Calculated properties

Task: estimate the r2SCAN result for Rh5Al (space group Cmmm).
Answer: absorption of a small sphere in water (400 to 700 nm) 9.5 μm²/μm³ and absorption of a small sphere in water (700 to 1350 nm) 2.1 μm²/μm³